First-principles data

1. GaHf4N3 (P63/mmc): r2SCAN meta-GGA unit cell volume 215.7 Å³, number of atoms in the cell 16
2. tetragonal V-Ga compound V2Ga5 (P4/mbm): DFT (PBE) conventional cell volume (Z = 2) 216.6 Å³, volume per atom 15.47 Å³